Simulation summary

[HSE06] NpNiLi2O6 in P1: calculated E_gap = 1.70 eV
[r²SCAN] Zr6C5 in C2/c: calculated E_gap = 0.00 eV
[r2SCAN+D4] C4H7BrINTe2 in Cc, at 6 GPa: calculated E_gap = 1.42 eV
[HISS] CdGeSeTe in P3m1: calculated E_gap = 0.00 eV